Calculated properties

r²SCAN predicts that silver gallate (I-42d) has a F_vib including zero-point energy at 50 K of 55 meV atom⁻¹, a F_vib including zero-point energy at 100 K of 51 meV atom⁻¹, a F_vib including zero-point energy at 200 K of 34 meV atom⁻¹, a F_vib including zero-point energy at 298 K of 9 meV atom⁻¹, a F_vib including zero-point energy at 600 K of -106 meV atom⁻¹ and a F_vib including zero-point energy at 1000 K of -314 meV atom⁻¹.
r²SCAN gives As1 Cu3 S2 Se2 (C2) a F_vib including zero-point energy at 50 K of 31 meV atom⁻¹, a F_vib including zero-point energy at 100 K of 26 meV atom⁻¹, a F_vib including zero-point energy at 200 K of 6 meV atom⁻¹, a F_vib including zero-point energy at 298 K of -25 meV atom⁻¹, a F_vib including zero-point energy at 600 K of -163 meV atom⁻¹ and a F_vib including zero-point energy at 1000 K of -406 meV atom⁻¹.
r²SCAN predicts that β-lithium boronitride has a F_vib including zero-point energy at 50 K of 93 meV atom⁻¹, a F_vib including zero-point energy at 100 K of 93 meV atom⁻¹, a F_vib including zero-point energy at 200 K of 88 meV atom⁻¹, a F_vib including zero-point energy at 298 K of 77 meV atom⁻¹, a F_vib including zero-point energy at 600 K of 11 meV atom⁻¹ and a F_vib including zero-point energy at 1000 K of -128 meV atom⁻¹.
r2SCAN+U gives NiCr2TiO6 (R3) a F_vib including zero-point energy at 50 K of 74 meV atom⁻¹, a F_vib including zero-point energy at 100 K of 74 meV atom⁻¹, a F_vib including zero-point energy at 200 K of 68 meV atom⁻¹, a F_vib including zero-point energy at 298 K of 56 meV atom⁻¹, a F_vib including zero-point energy at 600 K of -15 meV atom⁻¹ and a F_vib including zero-point energy at 1000 K of -164 meV atom⁻¹.
r2SCAN+U predicts that Cr1 O5 V1 (Pnma) has a F_vib including zero-point energy at 50 K of 78 meV atom⁻¹, a F_vib including zero-point energy at 100 K of 77 meV atom⁻¹, a F_vib including zero-point energy at 200 K of 68 meV atom⁻¹, a F_vib including zero-point energy at 298 K of 53 meV atom⁻¹, a F_vib including zero-point energy at 600 K of -29 meV atom⁻¹ and a F_vib including zero-point energy at 1000 K of -190 meV atom⁻¹.
r²SCAN predicts that Ba3 Ge1 O5 (P4/ncc) has a F_vib including zero-point energy at 50 K of 48 meV atom⁻¹, a F_vib including zero-point energy at 100 K of 44 meV atom⁻¹, a F_vib including zero-point energy at 200 K of 28 meV atom⁻¹, a F_vib including zero-point energy at 298 K of 2 meV atom⁻¹, a F_vib including zero-point energy at 600 K of -117 meV atom⁻¹ and a F_vib including zero-point energy at 1000 K of -332 meV atom⁻¹.
r²SCAN gives Lu1 O3 Rh1 (Pnma) a F_vib including zero-point energy at 50 K of 64 meV atom⁻¹, a F_vib including zero-point energy at 100 K of 62 meV atom⁻¹, a F_vib including zero-point energy at 200 K of 52 meV atom⁻¹, a F_vib including zero-point energy at 298 K of 34 meV atom⁻¹, a F_vib including zero-point energy at 600 K of -57 meV atom⁻¹ and a F_vib including zero-point energy at 1000 K of -234 meV atom⁻¹.
r2SCAN+U gives Bi1 Fe1 Mg2 O6 (R3) a F_vib including zero-point energy at 50 K of 67 meV atom⁻¹, a F_vib including zero-point energy at 100 K of 66 meV atom⁻¹, a F_vib including zero-point energy at 200 K of 59 meV atom⁻¹, a F_vib including zero-point energy at 298 K of 45 meV atom⁻¹, a F_vib including zero-point energy at 600 K of -34 meV atom⁻¹ and a F_vib including zero-point energy at 1000 K of -195 meV atom⁻¹.
r²SCAN predicts that holmium scandium oxide (Pnma) has a F_vib including zero-point energy at 50 K of 62 meV atom⁻¹, a F_vib including zero-point energy at 100 K of 60 meV atom⁻¹, a F_vib including zero-point energy at 200 K of 51 meV atom⁻¹, a F_vib including zero-point energy at 298 K of 34 meV atom⁻¹, a F_vib including zero-point energy at 600 K of -56 meV atom⁻¹ and a F_vib including zero-point energy at 1000 K of -231 meV atom⁻¹.
r²SCAN predicts that witherite (barium carbonate) has a F_vib including zero-point energy at 50 K of 93 meV atom⁻¹, a F_vib including zero-point energy at 100 K of 91 meV atom⁻¹, a F_vib including zero-point energy at 200 K of 79 meV atom⁻¹, a F_vib including zero-point energy at 298 K of 59 meV atom⁻¹, a F_vib including zero-point energy at 600 K of -32 meV atom⁻¹ and a F_vib including zero-point energy at 1000 K of -203 meV atom⁻¹.
r²SCAN predicts that cadmium monoxide (R3m) has a F_vib including zero-point energy at 50 K of 46 meV atom⁻¹, a F_vib including zero-point energy at 100 K of 42 meV atom⁻¹, a F_vib including zero-point energy at 200 K of 25 meV atom⁻¹, a F_vib including zero-point energy at 298 K of -1 meV atom⁻¹, a F_vib including zero-point energy at 600 K of -121 meV atom⁻¹ and a F_vib including zero-point energy at 1000 K of -337 meV atom⁻¹.
r2SCAN+rVV10 predicts that AgCuAl2Te4 (I-42m) has a F_vib including zero-point energy at 50 K of 27 meV atom⁻¹, a F_vib including zero-point energy at 100 K of 21 meV atom⁻¹, a F_vib including zero-point energy at 200 K of -4 meV atom⁻¹, a F_vib including zero-point energy at 298 K of -39 meV atom⁻¹, a F_vib including zero-point energy at 600 K of -191 meV atom⁻¹ and a F_vib including zero-point energy at 1000 K of -452 meV atom⁻¹.
r²SCAN predicts that high-pressure uranic oxide has a F_vib including zero-point energy at 50 K of 61 meV atom⁻¹, a F_vib including zero-point energy at 100 K of 59 meV atom⁻¹, a F_vib including zero-point energy at 200 K of 47 meV atom⁻¹, a F_vib including zero-point energy at 298 K of 28 meV atom⁻¹, a F_vib including zero-point energy at 600 K of -69 meV atom⁻¹ and a F_vib including zero-point energy at 1000 K of -253 meV atom⁻¹.
r²SCAN gives B3 Co1 V1 (Cmcm) a F_vib including zero-point energy at 50 K of 93 meV atom⁻¹, a F_vib including zero-point energy at 100 K of 93 meV atom⁻¹, a F_vib including zero-point energy at 200 K of 89 meV atom⁻¹, a F_vib including zero-point energy at 298 K of 80 meV atom⁻¹, a F_vib including zero-point energy at 600 K of 21 meV atom⁻¹ and a F_vib including zero-point energy at 1000 K of -109 meV atom⁻¹.
r²SCAN predicts that Bi1 O4 Ru1 (C2/c) has a F_vib including zero-point energy at 50 K of 62 meV atom⁻¹, a F_vib including zero-point energy at 100 K of 60 meV atom⁻¹, a F_vib including zero-point energy at 200 K of 50 meV atom⁻¹, a F_vib including zero-point energy at 298 K of 31 meV atom⁻¹, a F_vib including zero-point energy at 600 K of -62 meV atom⁻¹ and a F_vib including zero-point energy at 1000 K of -241 meV atom⁻¹.
r²SCAN gives Li4 P2 Sr1 (R-3m) a F_vib including zero-point energy at 50 K of 50 meV atom⁻¹, a F_vib including zero-point energy at 100 K of 48 meV atom⁻¹, a F_vib including zero-point energy at 200 K of 37 meV atom⁻¹, a F_vib including zero-point energy at 298 K of 18 meV atom⁻¹, a F_vib including zero-point energy at 600 K of -83 meV atom⁻¹ and a F_vib including zero-point energy at 1000 K of -274 meV atom⁻¹.
r²SCAN predicts that As2 Ca4 S1 (I-42d) has a F_vib including zero-point energy at 50 K of 30 meV atom⁻¹, a F_vib including zero-point energy at 100 K of 26 meV atom⁻¹, a F_vib including zero-point energy at 200 K of 7 meV atom⁻¹, a F_vib including zero-point energy at 298 K of -22 meV atom⁻¹, a F_vib including zero-point energy at 600 K of -157 meV atom⁻¹ and a F_vib including zero-point energy at 1000 K of -394 meV atom⁻¹.
r²SCAN gives Ba1 Ge3 O10 Y2 (P2_1/m) a F_vib including zero-point energy at 50 K of 68 meV atom⁻¹, a F_vib including zero-point energy at 100 K of 66 meV atom⁻¹, a F_vib including zero-point energy at 200 K of 55 meV atom⁻¹, a F_vib including zero-point energy at 298 K of 37 meV atom⁻¹, a F_vib including zero-point energy at 600 K of -54 meV atom⁻¹ and a F_vib including zero-point energy at 1000 K of -230 meV atom⁻¹.
r²SCAN predicts that dizirconium silicide (I4/mcm) has a F_vib including zero-point energy at 50 K of 39 meV atom⁻¹, a F_vib including zero-point energy at 100 K of 37 meV atom⁻¹, a F_vib including zero-point energy at 200 K of 24 meV atom⁻¹, a F_vib including zero-point energy at 298 K of 0.0 meV atom⁻¹, a F_vib including zero-point energy at 600 K of -114 meV atom⁻¹ and a F_vib including zero-point energy at 1000 K of -324 meV atom⁻¹.
r²SCAN gives Ge1 Li2 S4 Sr1 (I-42m) a F_vib including zero-point energy at 50 K of 43 meV atom⁻¹, a F_vib including zero-point energy at 100 K of 40 meV atom⁻¹, a F_vib including zero-point energy at 200 K of 26 meV atom⁻¹, a F_vib including zero-point energy at 298 K of 2 meV atom⁻¹, a F_vib including zero-point energy at 600 K of -112 meV atom⁻¹ and a F_vib including zero-point energy at 1000 K of -321 meV atom⁻¹.
r²SCAN predicts that O6 Sc1 Sn1 Ta1 (P4_2nm) has a F_vib including zero-point energy at 50 K of 70 meV atom⁻¹, a F_vib including zero-point energy at 100 K of 68 meV atom⁻¹, a F_vib including zero-point energy at 200 K of 61 meV atom⁻¹, a F_vib including zero-point energy at 298 K of 46 meV atom⁻¹, a F_vib including zero-point energy at 600 K of -36 meV atom⁻¹ and a F_vib including zero-point energy at 1000 K of -198 meV atom⁻¹.
r²SCAN predicts that Ca4 S5 Sn1 (I4) has a F_vib including zero-point energy at 50 K of 33 meV atom⁻¹, a F_vib including zero-point energy at 100 K of 30 meV atom⁻¹, a F_vib including zero-point energy at 200 K of 14 meV atom⁻¹, a F_vib including zero-point energy at 298 K of -14 meV atom⁻¹, a F_vib including zero-point energy at 600 K of -140 meV atom⁻¹ and a F_vib including zero-point energy at 1000 K of -367 meV atom⁻¹.
r²SCAN predicts that Co1 Mn1 Si1 Ti1 (F-43m) has a F_vib including zero-point energy at 50 K of 53 meV atom⁻¹, a F_vib including zero-point energy at 100 K of 52 meV atom⁻¹, a F_vib including zero-point energy at 200 K of 45 meV atom⁻¹, a F_vib including zero-point energy at 298 K of 28 meV atom⁻¹, a F_vib including zero-point energy at 600 K of -61 meV atom⁻¹ and a F_vib including zero-point energy at 1000 K of -237 meV atom⁻¹.
r2SCAN+U predicts that Mn1 O5 V2 (Cmcm) has a F_vib including zero-point energy at 50 K of 70 meV atom⁻¹, a F_vib including zero-point energy at 100 K of 69 meV atom⁻¹, a F_vib including zero-point energy at 200 K of 61 meV atom⁻¹, a F_vib including zero-point energy at 298 K of 47 meV atom⁻¹, a F_vib including zero-point energy at 600 K of -32 meV atom⁻¹ and a F_vib including zero-point energy at 1000 K of -192 meV atom⁻¹.